When In6WO12 in R-3, rhombohedral is calculated with DFT-r2SCAN, the average linear thermal expansivity at T = 300 K is 6.9 ppm/K, the mean coefficient of linear thermal expansion from 300 to 1000 K is 8.2 ppm/K, the fully quasi-harmonic thermal expansion coefficient at 300 K is 7.1 ppm/K, the mode-averaged Grüneisen parameter ⟨γ⟩ at T = 300 K is 1.35, the thermal pressure coefficient γ_V at 300 K is 3.5 MPa/K and the zero-point volume expansion is 0.63 % of volume.
When Cu3Sn in P63/mmc, hexagonal (for T = 300 K) is calculated with DFT-r2SCAN, the median heat-carrier MFP is 9.5 nm, the median v_g (heat carriers) is 2.1 km/s and the median lifetime of heat-carrying phonons is 4.3 ps.
We ran r²SCAN+rVV10 with HSE06 band edges on a film of orthorhombic PbBi2S4(001) on cubic CdTe(110) and found that its band offset VBM(PbBi2S4) − VBM(CdTe) is -0.799 eV and its band offset CBM(PbBi2S4) − CBM(CdTe) is -0.808 eV.
We ran DFT (LDA) on Ba3Pd2Cd2 in Immm, orthorhombic (remark: doubtful: it includes the strain energy of another functional's geometry) and found that its E_form is -0.41 eV per atom.
We ran DFT-r2SCAN on Li2SrPH in Cmcm and found that its V/N is 16.3 Å3/atom.
We ran HSEsol on ScCr2Ge2 in I4/mmm, tetragonal (-1.5% (001) biaxial strain, out-of-plane dimension fixed) and found that its mean density of states in a window of roughly ±0.2 eV centred on E_F is 0.253 states/eV per atom, its maximum site-projected spin moment is 3.404 μB, its energy difference ΔE with respect to the unstrained lattice is 5.297 meV per atom and its mean in-plane normal stress in the tension-positive convention is -3.518 GPa.
When amorphous 43.5TiO2–38.8SiO2–17.6Nb2O5 (mol%) is calculated with r²SCAN+rVV10 (remark: a learned potential made the glass), the high-frequency dielectric constant ε_∞ is 3.82 and the ε_s is 14.7.
When BiB3O6 (BIBO) in Pca21, orthorhombic is calculated with DFT-r2SCAN, the upper bound on the polarization switching barrier is 159 meV per atom, the upper bound to the double-well depth of the polar distortion is 145 meV per atom and the energy of the nonpolar reference structure relative to the polar phase is 152 meV per atom.
We ran r²SCAN+rVV10 on a-Si0.7Sr0.3O0.42N0.853 (remark: a learned potential made the glass) and found that its harmonic vibrational heat capacity per unit mass at 100 K is 0.207 J/(g K), its harmonic vibrational heat capacity per unit mass at 150 K is 0.317 J/(g K), its harmonic vibrational heat capacity per unit mass at 200 K is 0.410 J/(g K), its harmonic vibrational heat capacity per unit mass at 250 K is 0.489 J/(g K), its harmonic vibrational heat capacity per unit mass at 300 K is 0.554 J/(g K) and its harmonic vibrational heat capacity per unit mass at 400 K is 0.650 J/(g K).
When Sc_{i} in Ni2Sc2O7 in Fd-3m, cubic is calculated with r²SCAN with HSE06 band edges, the zero-phonon line for hole capture in charge state +2 is 1.62 eV and the relaxation energy for hole capture in charge state +2 is 1.24 eV.
We ran DFT-r2SCAN on the (101) surface plane of YRhGa in Pnma, orthorhombic and found that its work function is 3.07 eV.
When MgSb3 in Pmm2 is calculated with r²SCAN+rVV10, the reflectance at a wavelength of 450 nm is 55 %, the reflectance at a wavelength of 550 nm is 64 %, the reflectance at a wavelength of 633 nm is 62 % and the reflectance at a wavelength of 650 nm is 61 %.
We ran DFT-r2SCAN on Sc2Co2In in Cmmm, orthorhombic and found that its μ_Sc is -0.20 μB and its μ_Co is 1.35 μB.
We ran r²SCAN+rVV10 on a free-standing 2D crystal of MoO2Cl2 (dichlorodioxomolybdenum(VI)) in Cc, monoclinic (2 layers thick) and found that its calculated lowest direct band-gap energy E_dir is 2.475 eV.
When Sc4TiAl5 in P4/mmm, tetragonal is calculated with DFT-r2SCAN, the magnetization M is 0.00 μB/atom.
When VNiGe in Pnma, orthorhombic is calculated with DFT-r2SCAN, the product of resistivity and electron mean free path along the least favourable axis is 222 ×10⁻¹⁶ Ω m².
We ran DFT-r2SCAN on Y7RuS5 in Cmc21, orthorhombic and found that its ħω_p is 2.41 eV, its √⟨v_F²⟩ is 3.46 ×10⁵ m/s, its ρλ is 32.1 ×10⁻¹⁶ Ω m², its minimum unscreened plasma frequency is 1.02 eV, its maximum plasma frequency is 2.92 eV and its ρ_0λ along the best axis is 22.2 ×10⁻¹⁶ Ω m².
We ran r²SCAN+rVV10 on rock-salt PaAs(100)/rhombohedral ZrCl2(0001) and found that its shortest film–substrate distance is 3.32 Å and its interface dipole is -0.04 eV.
We ran DFT-r2SCAN on Cr3B7O13Br in F-43c and found that its mass density is 3.87 g/cc, its decomposition energy (negative if stable) is -27 meV per atom and its cohesive energy per atom is 6.23 eV per atom.
When Rb2Ce2HfS6 in C2/m, monoclinic is calculated with r²SCAN+rVV10, the average electron effective mass is 1.30 mₑ.
When Sr2AuZn3Sn4 in P-4m2 is calculated with DFT-r2SCAN, the CIELAB lightness is 80, the color coordinate a* is -2, the color parameter b* is 0.00 and the C* value in CIELAB color space is 2.
When Ba3Rh2In2 in Pbcm, orthorhombic is calculated with DFT-r2SCAN, the d_NN(Rh–In) is 2.76 Å, the d_NN(Ba–Rh) is 3.01 Å and the d_NN(Ba–In) is 3.32 Å.
We ran DFT-r2SCAN on VIr3Al2 in P4/mmm, tetragonal and found that its occupation n_3d per V atom is 3.8, its centroid of the occupied V 3d PDOS (E_F = 0) is -2.35 eV, its occupation n_5d per Ir atom is 8.1, its centroid of the occupied Ir 5d PDOS (E_F = 0) is -3.61 eV, its occupation n_3p per Al atom is 2.2 and its centroid of the occupied Al 3p PDOS (E_F = 0) is -5.16 eV.
We ran r²SCAN+D3(BJ) on Li4AgCl5 in R3m, rhombohedral (remark: doubtful: it includes the strain energy of another functional's geometry) and found that its E_form is -1.80 eV per atom.
When Na3AgO2 in Ibam, orthorhombic is calculated with DFT-r2SCAN, the maximum polar-mode LO frequency ω_LO is 548 cm^-1.
When C on O's site in Rh2O3 in Pbcn (site 4c at 0 0.55 0.25) is calculated with DFT-HSE06 (remark: further charges may be stable), the (0/−) defect level above the top of the valence band is 1.11 eV, the (0/−) defect level below the bottom of the conduction band is 1.43 eV, the (−/2−) defect level above the top of the valence band is 1.45 eV and the (−/2−) defect level below the bottom of the conduction band is 1.09 eV.
When Co3Ni4Pt2 in C2/m, monoclinic is calculated with DFT-r2SCAN, the average partial charge on cobalt by Bader partitioning is 0.36 e, the average partial charge on nickel by Bader partitioning is 0.12 e and the average partial charge on platinum by Bader partitioning is -0.78 e.
When MgCdZn2S4 in I-42m, tetragonal is calculated with DFT-HSE06, the calculated band gap is 3.21 eV.
We ran r²SCAN with HSE06 band edges on In_{Si} in Fe2TiSi in Fm-3m, cubic (in the growth environment that most promotes this defect) and found that its defect formation energy at the valence band maximum (q = 0) is 2.58 eV and its defect formation energy at the valence band maximum (q = -1) is 2.58 eV.
We ran DFT-r2SCAN on the (010) surface of Sc6Fe2Tl in Immm and found that its surface energy per unit area is 1.42 J/m^2.
We ran r²SCAN+rVV10 on HgScI3 in C2/m, monoclinic and found that its V/N is 41.1 Å3/atom.
We ran DFT-r2SCAN on Pd2V3TeS6 in P-62m, hexagonal and found that its avg. Im ε_inter for λ from 800 to 2500 nm is 19.